Simulation summary

monolayer WS2 supported on Sc(10-10)
functional: r2SCAN+rVV10 with HSE06 band edges
remark: this method failed a lab check: a barrier's change between two contacts, against spectra
n-SBH: 0.699 eV
p-SBH: 1.368 eV

CrB-type TaB(111)/defect chalcopyrite ZnAl2Se4(100) interface
functional: r2SCAN+rVV10 with HSE06 band edges
remark: this method failed a lab check: a barrier's change between two metals on one substrate
n-SBH: 1.90 eV
p-SBH: 1.33 eV

Pnma TiSi(210) on I4/mmm Ca2ZnN2(001)
functional: r2SCAN+rVV10 with HSE06 band edges
remark: this method failed a lab check: a barrier's change between two metals on one substrate
n-SBH: 0.24 eV
p-SBH: 1.35 eV

hexagonal Mg(0001)/hexagonal CdS(0001)A interface
functional: r2SCAN+rVV10 with HSE06 band edges
remark: this method failed a lab check: a barrier's change between two metals on one substrate
n-SBH: 0.160 eV
p-SBH: 2.03 eV

hexagonal TaSi2(10-10)/cubic Cu3TaSe4(110) interface
functional: r2SCAN+rVV10 with HSE06 band edges
remark: this method failed a lab check: a barrier's change between two metals on one substrate
n-SBH: 1.21 eV
p-SBH: 1.19 eV

TaSn2/4H-SiC(000-1) stack
functional: r2SCAN with HSE06 band edges
remark: this method failed its lab check
n-SBH: 1.68 eV
p-SBH: 1.45 eV

monolayer PtSe2 on Ti(11-20)
functional: r2SCAN+rVV10 with HSE06 band edges
remark: the sheet didn't stay whole; this method failed a lab check: a barrier's change between two contacts, against spectra
n-SBH: 1.957 eV
p-SBH: -0.216 eV

Y0.9Zn0.1O1.45 on GaN
functional: r2SCAN with hybrid band edges
remark: a learned potential made the glass; this method failed a lab check: barrier for electrons
conduction band offset (insulator relative to the semiconductor): 1.242 eV